DFT results

According to DFT-PBE, SbVAs2Cl2 [P-6m2] (remark: another spin order may be lower) has a total spin moment per formula unit of 0.74 μB.
At the r²SCAN+rVV10 level, Cu<sub>2</sub>HgBeO<sub>5</sub> [P2] (remark: the magnetic order is undecided) shows a total spin moment per formula unit of 0.1 μB.